Simulation summary

Formula & Space group & System & Method & Remark & Result \\
\hline
NdTe & - & film with its surfaces parallel to the (001) planes, thickness of about 10 Å, with substitution of the outermost Nd by La & r2SCAN & - & magnetic moment 0.62 μB/atom \\
MgPdGa & - & film with its surfaces parallel to the (101̄0) planes, approximately 8 Å thick, indexed in the ordered unit cell, with Al on the outermost Ga sites & MS0 & - & density of states within about 0.2 eV of the Fermi level 0.430 states/eV per atom \\
BaHo₂NiO₅ & Immm & - & r2SCAN+U & - & bulk over shear modulus 1.89; longitudinal sound speed 5.55 km/s; transverse sound speed 3.09 km/s; mean sound speed 3.44 km/s; Debye temperature 431 K; minimum lattice thermal conductivity 1.2 W/(m K) \\
ordered BiOI₀.₅Cl₀.₅ & P4/nmm & temperature: 300 & Boltzmann equation in r2SCAN+rVV10 & - & mean lattice thermal conductivity at 300 K by the Boltzmann equation in r2SCAN 2.69 W/(m K); lattice thermal conductivity in its worst direction at 300 K by the Boltzmann equation in r2SCAN 0.59 W/(m K); ratio of the lattice thermal conductivity in r2SCAN with dispersion forces at 300 K in the best direction to that in the worst 6.4; mean width of the phonons, as a share of their frequency, in r2SCAN with dispersion forces at 300 K 3.7 %; share of the lattice thermal conductivity that is tunnelling between modes at 300 K by the Boltzmann equation in r2SCAN 6.00 % \\
Tm₂S₃ & Pnma & - & r2SCAN & - & hole mass (along c) 0.42 m_e; hole mass (along a) 0.86 m_e; hole mass (along b) 1.8 m_e \\
palladium(001) coating on C40-type tantalum disilicide (112̄1) & - & - & r2SCAN+rVV10 & this method failed its lab check & work of separation 4.43 J/m²; work of adhesion (at most twice the metal's surface energy) 4.20 J/m²; contact angle 0 degrees \\
CsHS₂O₇ & P1̄ & - & r2SCAN & - & volume 16.1 Å³/atom \\
Ti₀.₆₅V₀.₃₅O₂ & Pnma & randomly mixed alloy & HSE06 & - & calculated band gap 2.55 eV \\
EuAl2S4 & Cccm & - & r2SCAN & - & magnetic moment 1.00 μB/atom \\
Sr5CaAg2 & Immm & - & r2SCAN & metallic, and in good metals electrons carry most of the heat & bulk over shear modulus 2.04; longitudinal sound speed 2.95 km/s; transverse sound speed 1.61 km/s; mean sound speed 1.79 km/s; Debye temperature 152 K; minimum lattice thermal conductivity 0.28 W/(m K) \\
PbTi₂O₆ & C2/m & electron carriers & HSE06+SOC & - & highest power factor over relaxation time (with a coefficient of at least 100 microvolt per K, 300 K) 4.1 ×10¹⁰ W/(m K² s) \\
BaSr₂In₄ & Immm & - & r2SCAN & - & permittivity at 633 nm (ε1) -5.2; permittivity at 633 nm (ε2) 22 \\
BaY₂TiO₆ & R3 & - & r2SCAN & - & volume 13.8 Å³/atom \\
Zn8Si & I4/mmm & - & r2SCAN & - & unscreened plasma energy of free electrons 10.35 eV; least unscreened plasma energy over polarisations 10.13 eV; lowest plasmon 13.18 eV; plasmonic quality −ε1/ε2 at 633 nm 2.6; sunlight absorbed by an opaque piece 11 %; daylight through a 10 nm film 17 % \\
YPt₂GaGe & P4/nmm & - & r2SCAN & - & states at the Fermi level 0.45 per eV per atom \\
ScTaO₄ & Cmmm & +2% [010] uniaxial strain, lateral dimensions fixed & rSCAN & - & energy relative to the unstrained cell 4.092 meV/atom; uniaxial stress, positive in tension 5.910 GPa \\
β′-NbRu & - & - & r2SCAN & - & shear modulus 58 GPa; Young's modulus 162 GPa \\
Na₂CaP₄O₁₂ & P4/nbm & - & r2SCAN & - & vibrational free energy (50 K) 93 meV/atom; vibrational free energy (100 K) 92 meV/atom; vibrational free energy (200 K) 84 meV/atom; vibrational free energy (298 K) 70 meV/atom; vibrational free energy (600 K) -3 meV/atom; vibrational free energy (1000 K) -151 meV/atom \\
Cu₃SiTe & P2/c & - & r2SCAN+rVV10 & - & formation energy -0.06 eV/atom \\
Pb₂CdUO₈ & Pmmm & - & r2SCAN & - & volume 14.4 Å³/atom \\
Hf₂SiS₆ & P3̄1m & - & r2SCAN+D3(BJ) & - & density 5.000 g/cm³; mean distance to the nearest neighbour 2.378 Å; lattice constant a 6.130 Å; lattice constant c 5.892 Å; mean distance from Si to its 6 nearest neighbours 2.335 Å; mean distance from Hf to its 6 nearest neighbours 2.530 Å \\
Nb₄AuIn & Cmmm & - & r2SCAN & - & phonon energy below which half of the resistivity at 77 K lies 17 meV \\
InPO₄ & I4̄ & - & MACE-MPA-0 (machine-learned potential) & - & shear modulus (Hill average) 11.98 GPa; Young's modulus (Hill average) 29.33 GPa; elastic constant C11 43.91 GPa; elastic constant C12 -4.74 GPa; elastic constant C13 13.72 GPa; elastic constant C33 26.19 GPa \\
CaCrP₂O₇ & P1̄ & - & r2SCAN+U & - & bulk modulus 67 GPa \\
ScZr₃C₄ & P2/c & - & r2SCAN & - & colour CIELAB (L*) 73; colour CIELAB (a*) 1; colour CIELAB (b*) 7; colour CIELAB (C*) 8 \\
Ti₃AuN & Pm3̄m & neutral missing N atom, 35-atom supercell, referenced to the pure elements & r2SCAN & - & formation energy 4.73 eV \\
NbNi₆Al & P4/mmm & - & r2SCAN & - & bulk modulus 216 GPa \\
Cs₂HgF₄ & I4/mmm & - & r2SCAN & - & volume 22.4 Å³/atom \\
K₈SrTe₆ & I4̄2m & - & r2SCAN+rVV10 & - & field gradient's asymmetry (K) 0.56; highest NQR line (K) 0.580 MHz; field gradient Vzz (Sr) 5.73 ×10²¹ V/m²; field gradient's asymmetry (Sr) 0.00 \\
Zr₆IrSe₂ & P6̄2m & - & LDA & doubtful: the k-mesh, or the interpolation on it, may be too coarse & density of states within about 0.2 eV of the Fermi level 0.603 states/eV per atom \\
KCa₂TcN₄ & Pmn2₁ & - & r2SCAN & - & energy above hull 0.0 meV/atom; cohesive energy 4.60 eV/atom; density 3.29 g/cm³ \\
Mn2B2C10O11Br2 & C2/c & - & r2SCAN+rVV10 & - & energy above hull 537 meV/atom; cohesive energy 5.64 eV/atom; density 2.31 g/cm³ \\